Simulation summary

tetragonal LaVO4, n-type conduction
functional: r²SCAN + spin-orbit coupling
highest power factor over relaxation time (300 K): 4.5 ×10¹⁰ W/(m K² s)
highest power factor over relaxation time (600 K): 12 ×10¹⁰ W/(m K² s)
highest power factor over relaxation time (900 K): 19 ×10¹⁰ W/(m K² s)